First-principles data

At the r2SCAN with HSE06 band edges level, Ga at the Ti position in Ti2O(PO4)2 (space group P-1, no. 2) (site 2i at 0.14 0.38 0.31) (remark: further charges may be stable) shows a transition level above valence band (0/-1) of 1.68 eV and a transition level below conduction band (0/-1) of 3.12 eV.
According to r2SCAN with HSE06 band edges, a Sn-on-Y antisite defect in YSnF7 (space group P21/c, no. 14) has a transition level above valence band (+1/0) of 4.98 eV, a transition level below conduction band (+1/0) of 2.69 eV, a transition level above valence band (0/-1) of 5.16 eV and a transition level below conduction band (0/-1) of 2.50 eV.
According to r2SCAN with HSE06 band edges, Cu on Zn's site in ZnSeO3 (space group Pnma) has a transition level above valence band (+1/0) of 0.71 eV, a transition level below conduction band (+1/0) of 4.47 eV, a transition level above valence band (0/-1) of 2.71 eV and a transition level below conduction band (0/-1) of 2.47 eV.
According to DD-RSH-CAM, the S vacancy in CuScHfS4 (space group Imma, no. 74) (site 8i at 0.24 0.25 0.01) (remark: further charges may be stable) has a transition level above valence band (+2/+1) of 1.17 eV, a transition level below conduction band (+2/+1) of 0.03 eV, a transition level above valence band (+1/0) of 1.20 eV and a transition level below conduction band (+1/0) of 0.00 eV.